First-principles data

Compound  Space group  Case  Method  Result
Mg2Cd  C2/c  -  r²SCAN+SOC  density of states within about 0.2 eV of the Fermi energy 0.289 states/eV per atom
In5N2P2As  R3m, #160  biaxial ε∥ = +2.4%, (0001) plane  DFT (r2SCAN)  wavenumber of the lowest-lying optical phonon at the Brillouin zone centre (negative if imaginary) 35.33 cm^-1